Calculated properties

cubic InPd3 [Pm-3m], +0.8% uniaxial strain along [111] | HSE03 | density of electronic states g(E) within roughly 0.2 eV on either side of the Fermi level: 0.512 states/eV per atom | mean carrier speed at the Fermi energy: 5.390 10⁵ m/s